Simulation summary

Formula & Space group & Theory & Result \\
\hline
MnGeSe₃ & R3̄ & r2SCAN+rVV10 & mean Bader charge (Mn) 1.17 e; mean Bader charge (Ge) 0.75 e; mean Bader charge (Se) -0.64 e \\
C20H18FeO & P21 & r2SCAN+rVV10 & mean Bader charge (Fe) 0.84 e; mean Bader charge (C) -0.05 e; mean Bader charge (O) -1.07 e \\
CuFe₂H₂As₂O₁₀ & P1̄ & r2SCAN+U & mean Bader charge (Cu) 1.28 e; mean Bader charge (Fe) 1.95 e; mean Bader charge (H) 0.64 e; mean Bader charge (As) 2.84 e; mean Bader charge (O) -1.21 e \\
In₄GaSn₂ & R3̄m & DFT (r2SCAN) & mean Bader charge (In) 0.14 e; mean Bader charge (Ga) -0.14 e; mean Bader charge (Sn) -0.21 e \\
SrPd₃P & P4/nmm & DFT (r2SCAN) & mean Bader charge (Sr) 1.43 e; mean Bader charge (Pd) -0.35 e; mean Bader charge (P) -0.37 e \\
Nb11W5 & Pm-3m & DFT (r2SCAN) & mean Bader charge (Nb) 0.41 e; mean Bader charge (W) -0.90 e \\
V₅Ru₆Ir & Immm & DFT (r2SCAN) & mean Bader charge (V) 1.16 e; mean Bader charge (Ru) -0.82 e; mean Bader charge (Ir) -0.87 e \\
C4H9ClO2S & P21/c & r2SCAN+rVV10 & mean Bader charge (C) 0.29 e; mean Bader charge (H) 0.18 e; mean Bader charge (O) -1.24 e; mean Bader charge (S) 0.44 e; mean Bader charge (Cl) -0.76 e \\